Calculations on Gd₄GaSbS₉ (Aea2) with optB88-vdW (remark: in its own antiferromagnetic order) yield a magnetization M of 0.00 μB per atom.

With DFT (r2SCAN), we obtain for BaRhCuSb2 (P4/nmm) a resistivity–mean free path product along the worst axis of 34.7 ×10⁻¹⁶ Ω m².

Calculations on La₇SbBr₁₂ (R3̄) with r2SCAN+rVV10 yield a DOS at E_F with SOC of 0.37 per eV per atom.

With r2SCAN+U, we obtain for ZnNiAs2O7 (P21/c) a distance to the convex hull of 21 meV per atom and a mass per unit volume of 4.82 g/cc.